Simulation summary

| formula | symmetry | system | functional | remark | result |
|---|---|---|---|---|---|
| C2H6S6 | P21/c | - | HSE06+D3(BJ) | - | calculated band-gap energy 1.6 eV |
| C$_{16}$H$_{12}$Cl$_{2}$O$_{2}$ | P$\bar{1}$, No. 2 | - | HSE06 | - | calculated band-gap energy 3.9 eV |
| CaO (100) on a Ca$_{2}$SiO$_{4}$ (100) substrate | - | - | r2SCAN+rVV10 | - | work of separation 0.988 J m-2; shortest interatomic distance across the interface 2.20 angstrom; interface dipole potential 0.689 eV |
| InGaAs (In fraction 0.3125)–In$_{0.125}$Ga$_{0.875}$As$_{0.75}$P$_{0.25}$ heterointerface, pseudomorphic on In$_{0.125}$Al$_{0.875}$As(001) | - | - | HSE06 + SOC | - | conduction band offset ΔE$_{c}$ (positive if lower in the first layer) 0.265 eV; valence band offset ΔE$_{v}$ (positive if lower in the second layer) 0.119 eV; calculated E$_{g}$(first layer) 0.839 eV; calculated E$_{g}$(second layer) 1.22 eV |
| chalcopyrite AlAgS$_{2}$ | - | P$_\text{S}$, growth conditions most conducive to defect formation | r2SCAN with HSE06 band edges | - | formation energy with the Fermi level at midgap 1.15 eV |
| Sn$_{2}$ReZrS$_{8}$ | C2/m, No. 12 | - | r2SCAN | - | minimum optical phonon frequency ω$_{min}$ at the Γ point (imaginary modes negative) 13.21 1/cm |
| VFeCoGa | P42/mmc | - | PBEsol | - | net magnetic moment μ 0.2 μB per atom |
| Ni7Sn | Fm-3m | - | PBEsol | - | cell parameter a 7.157 angstrom; calculated density 9.595 g cm⁻³; average nearest-neighbor distance 2.530 angstrom |
| Mg2RhIn | P4/mmm | - | r2SCAN | - | DOS at the Fermi level 0.31 per eV per atom |
| Fm-3m NaCl(100) on Pna21 CdP2(100) | - | - | r2SCAN+rVV10 | - | work of separation 0.268 J m-2; shortest interatomic distance across the interface 2.87 angstrom; interface dipole potential -0.842 eV |
| Ga$_{2}$Mg$_{2}$SrN$_{4}$ | Cm, No. 8 | 300 K | r2SCAN | - | phonon frequency below which 50% of the heat is carried 72 1/cm; phonon frequency below which 90% of the heat is carried 264 1/cm |
| Rh$_{2}$Ru$_{4}$MoTa | P4/mmm, No. 123 | - | WC | - | calculated band-gap energy 0.0 eV |
| AuF2 | Cmce | at 300 K | r2SCAN+rVV10 | - | median group velocity of heat-carrying phonons along the direction of lowest thermal conductivity 0.90 km/s; median lifetime of phonons carrying heat along the worst-conducting direction 9.4 ps |
| stranskiite (CuZn$_{2}$As$_{2}$O$_{8}$) | - | 300 K | r2SCAN | - | Λ$_{median}$ of heat-carrying phonons 36 nm; median speed of heat-carrying phonons 2.7 km/s; thermal-conductivity-weighted median phonon lifetime 11 ps |
| Rh$_{5}$NiFe$_{4}$ | P4/mmm, No. 123 | - | r2SCAN + SOC | - | m$_{L}$(Ni) with spins along the c direction 0.101 μ_B; orbital moment μ$_{L}$ of Ni for spins parallel to the a axis 0.066 μ_B |
| Al$_{3}$BP$_{3}$Sb | P3m1, No. 156 | at 6 GPa | PET-OMat-S (machine-learned potential) | - | minimum optical phonon frequency ω$_{min}$ at the Γ point (imaginary modes negative) 44.70 1/cm |
| YAl | Cmcm | - | r2SCAN | - | 4d orbital population per Y atom (occupied states) 1.9; E$_{F}$-referenced center of mass of the occupied Y 4d partial DOS -1.31 eV; 3p orbital population per Al atom (occupied states) 2.5; E$_{F}$-referenced center of mass of the occupied Al 3p partial DOS -1.68 eV |
| Pb6O4(BO3)(NO3) | Pmmn | (010) surface, ending in Pb over Pb and 2 O, from the bulk band edges | HSE06 | - | surface electron affinity (EA) 2.0 eV |
| glassy Ge$_{0.35}$Sb$_{0.06}$Te$_{0.59}$ | - | - | r2SCAN with HSE06's shift | a learned potential made the glass | refractive index (1550 nm) 4.845 |
| SnMn$_{2}$O$_{4}$ | P4$_{3}$22, No. 95 | - | Boltzmann equation in r2SCAN+U | - | off-diagonal share of the phonon thermal conductivity at 300 K in an r2SCAN+U BTE calculation 4.59 %; mode-averaged phonon linewidth normalized by frequency at 300 K in r2SCAN with a Hubbard U correction 1.8 % |
| Ba3Te2O9 | P63/mmc | Sb on Te's site | r2SCAN with HSE06 band edges | - | number of singly occupied orbitals in the 0 charge state 1; number of singly occupied orbitals in the -1 charge state 0.00 |
| ordered Ba$_{0.5}$Sr$_{0.25}$Ca$_{0.25}$ | P4mm, No. 99 | - | PBEsol | - | DOS within ~0.4 eV of E$_{F}$ 1.386 states/eV per atom |
| TiLiRbSe$_{3}$ | C2/c, No. 15 | - | HSE06 | - | calculated smallest direct gap 1.58 eV; calculated fundamental gap including spin–orbit effects 1.58 eV |
| Ca$_{2}$OClF | C2/m, No. 12 | - | r2SCAN | - | formation energy relative to the convex hull 67 meV per atom; atomisation energy per atom 5.17 eV/atom; calculated density 2.69 g cm⁻³ |
| RuCoO$_{4}$ | I4$_{1}$md, No. 109 | - | r2SCAN+U | - | formation energy relative to the convex hull 37 meV per atom; calculated density 6.49 g cm⁻³ |
| glassy HfZrO$_{x}$N$_{y}$ (Hf:Zr = 59:41, O:N = 61:39) | - | - | r2SCAN+rVV10 | a learned potential made the glass | 300 K min. thermal conductivity (Cahill-Pohl) 0.96 W/m·K; κ$_{min}$ (Cahill-Pohl, high-T limit) 1.1 W/m·K; longitudinal speed of sound 5.18 km/s; S-wave velocity 2.73 km/s |
| Y$_{2}$O$_{5}$C | Cmcm, No. 63 | ion: Cu, by: interstitial, directions: 1 | a search for hops corrected in HSE06 (with a learned potential, which alone relaxed some or all structures) | - | copper interstitial migration energy along the most favorable pathway (HSE06) 0.84 eV |
| MgTe | F$\bar{4}$3m, No. 216 | F$_\text{Te}$ | r2SCAN+rVV10 with HSE06 band edges | - | number of singly occupied orbitals in the +1 charge state 0.00; number of singly occupied orbitals in the 0 charge state 1; number of singly occupied orbitals in the -1 charge state 0.00 |
| Ti$_{3}$B$_{4}$ | Immm, No. 71 | - | PBEsol | - | net magnetic moment μ 0.0 μB per atom |
| ordered Cs$_{0.5}$Rb$_{0.5}$Se$_{0.5}$S$_{0.5}$ | P3m1, No. 156 | - | r2SCAN+rVV10 shifted to the HSE06 gap | - | long-wavelength refractive index 1.86; clamped-ion dielectric permittivity ε(∞) 3.46; refractive index at a wavelength of 589 nm 1.93; long-wavelength Δn 0.244; birefringence Δn at 589 nm 0.283; direct absorption onset at α = 1 μm⁻¹ 2.71 eV |
| NpPO$_{4}$F | P2$_{1}$/c, No. 14 | - | r2SCAN | - | formation energy relative to the convex hull 0.0 meV per atom; atomisation energy per atom 6.02 eV/atom; calculated density 6.13 g cm⁻³; spin-orbit-corrected formation energy per atom -3.161 eV/atom |
| Pt$_{2}$PdMg$_{4}$ | R$\bar{3}$m, No. 166 | - | r2SCAN | - | ⟨q$_{Bader}$⟩(Mg) 1.57 e; ⟨q$_{Bader}$⟩(Pd) -1.12 e; ⟨q$_{Bader}$⟩(Pt) -2.58 e |